Simulation summary

Q: What does HSE06 hybrid DFT give for the cesium lead tin telluride Cs₂PbSn₂Te₄ (#12)?
A: The calculated band gap is 1.1 eV.

Task: estimate the r2SCAN meta-GGA result for the silver aluminum chromium sulfide Ag₂AlCr₂S₆ (#12) (remark: may be too low, without LO-TO splitting).
Answer: highest phonon frequency 421 cm-1

Q: What does r2SCAN meta-GGA give for the scandium zirconium phosphide ScZrP₂ (#166)?
A: The density of states within about 0.4 eV of the Fermi level is 0.353 states/eV per atom.

Q: What does r2SCAN+rVV10 with HSE06 band edges give for Pm-3m RuAl(100) on Fm-3m SrS(100) (remark: this method failed a lab check: a barrier's change between two metals on one substrate)?
A: The electron barrier is 0.887 eV and the hole barrier is 2.53 eV.

Q: What does DFT-LDA give for Pb substituting for Al in Mo3Co3Al2 (R32) (1 in 8)?
A: The density of states within about 0.4 eV of the Fermi level is 0.943 states/eV per atom.

Q: What does r2SCAN meta-GGA give for ordered Mg₀.₅Zn₂.₅Au₂ (#12)?
A: The reflectance (450 nm) is 78 %, the reflectance (550 nm) is 76 %, the reflectance (633 nm) is 77 % and the reflectance (650 nm) is 77 %.

Q: What does DFT (PBEsol) give for the gadolinium cobalt boride GdCo₃B₂ (#191)?
A: The largest spin polarisation along any direction of a current that phonons alone scatter is 0.00 %, the size of the mean spin polarisation of a current that phonons alone scatter is 0.00 % and the phonon-limited resistivity at 300 K along the best direction is 6.85 μΩ cm.

Q: What does DFT (PBEsol) give for Sb_Si (site 1 of 2) in CuInSi₂O₆ (#146) (1 out of 8) (remark: doubtful: two programs disagree under PBEsol)?
A: The substitution energy is 5.4 eV.

Task: estimate the r2SCAN+rVV10 with HSE06 band edges result for N on Se's site in CdZn3Se4 (P-4m2) (site 2g at 0 0.5 0.62, in the growth that favours it most).
Answer: formation energy with Fermi level at valence band top (charge +1) 3.68 eV, formation energy with Fermi level at valence band top (charge 0) 2.94 eV and formation energy with Fermi level at valence band top (charge -1) 3.04 eV

Task: estimate the r2SCAN meta-GGA result for the vanadium oxide V₂O₅ (#43).
Answer: mean Bader basin volume (V) 8.0 Å³ and mean Bader basin volume (O) 19.6 Å³

Q: What does r2SCAN meta-GGA give for the Pd-Pt-Au compound Pd₉PtAu₂ (#123)?
A: The Curie temperature is 219 K, the mean field temperature is 323 K, the Curie Weiss temperature is 283 K and the magnon bandwidth is 681 meV.

Task: estimate the r2SCAN meta-GGA result for Ag₈SF₆ (#148).
Answer: volume 16 Å³/atom